When tetragonal Ca2Zn4Ge3Si in P-4m2 is calculated with DFT (r2SCAN), the electrons per atom (filled shells, Zn 3d) is 10, the band centre from the Fermi level (filled shells, Zn 3d) is -8.04 eV, the electrons per atom (filled shells, Ge 4s) is 1.7, the band centre from the Fermi level (filled shells, Ge 4s) is -8.99 eV, the electrons per atom (filled shells, Ge 4p) is 4.0 and the band centre from the Fermi level (filled shells, Ge 4p) is -3.23 eV. We ran DFT (r2SCAN) on orthorhombic Hf3Ga4 in Cmcm and found that its electrons per atom (filled shells, Hf 5d) is 3.0, its band centre from the Fermi level (filled shells, Hf 5d) is -1.91 eV, its electrons per atom (filled shells, Ga 4s) is 0.9, its band centre from the Fermi level (filled shells, Ga 4s) is -7.20 eV, its electrons per atom (filled shells, Ga 4p) is 2.4 and its band centre from the Fermi level (filled shells, Ga 4p) is -3.32 eV. We ran DFT (r2SCAN) on orthorhombic LaZn2Sb2 in Cmcm and found that its electrons per atom (filled shells, La 5d) is 2.3, its band centre from the Fermi level (filled shells, La 5d) is -2.84 eV, its electrons per atom (filled shells, La 4f) is 0.2, its band centre from the Fermi level (filled shells, La 4f) is -1.65 eV, its electrons per atom (filled shells, Zn 3d) is 10 and its band centre from the Fermi level (filled shells, Zn 3d) is -7.88 eV. We ran DFT (r2SCAN) on tetragonal Sc2Co2AgZn5 in P4/mbm and found that its electrons per atom (filled shells, Zn 3d) is 10 and its band centre from the Fermi level (filled shells, Zn 3d) is -7.49 eV. When hexagonal YNi2Al3 in P6/mmm is calculated with DFT (r2SCAN), the electrons per atom (filled shells, Y 4d) is 2.1, the band centre from the Fermi level (filled shells, Y 4d) is -2.56 eV, the electrons per atom (filled shells, Ni 3d) is 8.9, the band centre from the Fermi level (filled shells, Ni 3d) is -2.24 eV, the electrons per atom (filled shells, Al 3p) is 2.4 and the band centre from the Fermi level (filled shells, Al 3p) is -3.49 eV. When triclinic V(SO4)F in P-1 is calculated with r²SCAN+U, the electrons per atom (filled shells, V 3d) is 3.0, the band centre from the valence band top (filled shells, V 3d) is -2.44 eV, the electrons per atom (filled shells, S 3p) is 1.2, the band centre from the valence band top (filled shells, S 3p) is -7.90 eV, the electrons per atom (filled shells, O 2p) is 4.9 and the band centre from the valence band top (filled shells, O 2p) is -4.58 eV. We ran r²SCAN+rVV10 on Ra2OIF in C2/m and found that its electrons per atom (filled shells, O 2p) is 5.5, its band centre from the valence band top (filled shells, O 2p) is -0.43 eV, its electrons per atom (filled shells, I 5p) is 5.7, its band centre from the valence band top (filled shells, I 5p) is -1.97 eV, its electrons per atom (filled shells, F 2p) is 5.8 and its band centre from the valence band top (filled shells, F 2p) is -4.04 eV. When monoclinic TlNp2F8 in C2/m is calculated with r²SCAN+U, the electrons per atom (filled shells, Tl 6s) is 1.9, the band centre from the Fermi level (filled shells, Tl 6s) is -3.92 eV, the electrons per atom (filled shells, Tl 6p) is 0.3, the band centre from the Fermi level (filled shells, Tl 6p) is -5.79 eV, the electrons per atom (filled shells, Np 6d) is 1.0 and the band centre from the Fermi level (filled shells, Np 6d) is -6.41 eV.